Compound & Symmetry & Theory & Magnetic moment per formula unit [μB] \\
\hline
Ru₈Zn₂Bi₆O₂₇ & C2, no. 5 & r²SCAN & 0.04 \\
VCsI₃ & Pm3̄m, no. 221 & r2SCAN+rVV10 & 0.00 \\